Computed values

According to r²SCAN+rVV10 and r²SCAN, CuScSe2SrTe (space group Cmcm, #63) has an averaged LO-phonon energy ELO of 25 meV.
According to r2SCAN, double perovskite Ba2MgWO6 (space group Fm-3m) has an averaged LO-phonon energy ELO of 68 meV.
At the r²SCAN+rVV10 and r²SCAN level, YBi3S6 (space group P21/m) shows an averaged LO-phonon energy ELO of 28 meV.
At the r2SCAN level, Ga2SSe2 (space group Cc, #9) shows an averaged LO-phonon energy ELO of 28 meV.
At the r2SCAN level, CuNd3S7Si (space group P63, #173) shows an averaged LO-phonon energy ELO of 32 meV.
At the r²SCAN+rVV10 and r²SCAN level, Ag2STe3Y2 (space group Cm, #8) shows an averaged LO-phonon energy ELO of 23 meV.
At the r2SCAN level, AlGeO3 (space group P-31m, #162) shows an averaged LO-phonon energy ELO of 86 meV.
According to r²SCAN+rVV10 and r²SCAN, MgCdTe2 (space group Pmc21) has an averaged LO-phonon energy ELO of 25 meV.